Sr2TaNbF14 (Pm), +0.75% biaxial strain in the (001) plane | DFT (r2SCAN) | longest Ta–neighbour distance in the first coordination sphere 2.012 Å | out-of-plane strain ε⊥ for the (001) orientation -0.566 %